Simulation summary

Crystal  Space group  System  Functional  Remark  Computed widest gap near the Fermi level [eV]  Computed gap between filled and empty levels [eV]
Al2 As7 Ga5  I-4m2  Va_Al× defect, periodic cell with 28 atoms  DFT-HSE06  -  1.208  0.000
K1 La1 O6 Ti2  Imm2  Ba_La defect, site fraction 1/4  DFT-PBEsol  doubtful: the moment doesn't fit the electron count, so bands are partly filled on this k-mesh  1.958  0.000